Compound	Symmetry	Case	Method	Remark	a-axis lattice thermal conductivity of a single 100 nm grain [W m⁻¹ K⁻¹]	Lattice thermal conductivity κL of an individual 100 nm crystallite along the b axis [W m⁻¹ K⁻¹]	Phonon thermal conductivity in the c direction inside one 100 nm grain [W m⁻¹ K⁻¹]
ISSm	R-3m	calculated at 600 K	r2SCAN+rVV10	-	1.2	1.2	0.26
monoclinic wolframite-type copper(II) tungstate	-	calculated at 600 K	r2SCAN	-	3.0	2.7	3.0
open-framework elemental silicon (Si24)	-	calculated at 300 K	r2SCAN	-	33	21	9.6
PdGeS3	C2/m	at 600 K	r2SCAN+rVV10	-	0.55	14	0.73
hexagonal elpasolite Cs2F6GaNa	-	calculated at 300 K	r2SCAN	-	1.0	1.0	0.89
petedunnite (CaO6Si2Zn)	C2/c	calculated at 600 K	r2SCAN	-	2.1	1.9	4.2
BaCaP2Zn	Cmc21	calculated at 300 K	r2SCAN+rVV10	-	3.1	0.95	1.4
Chevrel phase CeMo6S8	-	calculated at 600 K	r2SCAN	metallic, and in good metals electrons carry most of the heat; the lattice part leaves out scattering by electrons, so may be too high	1.2	1.2	1.6
Mg3O4V	P2/c	calculated at 300 K	r2SCAN+U	-	14	13	15
SnSr2	Pnma	calculated at 300 K	r2SCAN	-	0.86	0.88	0.85
As3Ca3Ga	Pnma	calculated at 600 K	r2SCAN	-	0.81	1.4	0.69
dirubidium trisulfide (Rb2S3)	Cmc21	calculated at 300 K	r2SCAN+rVV10	-	0.75	0.82	0.60
Bi2MnO8Ru	Cmmm	calculated at 600 K	r2SCAN+U	metallic, and in good metals electrons carry most of the heat; the lattice part leaves out scattering by electrons, so may be too high	3.3	2.7	3.6
BaGdCuTe3	Cmcm	at 300 K	r2SCAN+rVV10	-	1.9	0.65	1.1
O6Pd2Sr3	C2/c	calculated at 600 K	r2SCAN	-	2.5	1.6	2.5
Cs2I6O18Zr	R-3	calculated at 300 K	r2SCAN	-	0.86	0.86	0.92